DFT results

HSE06 with r2SCAN's spin-orbit shift gives a GaS/Bi<sub>2</sub>Te<sub>3</sub> heterobilayer a computed upper sheet's gap of 3.30 eV.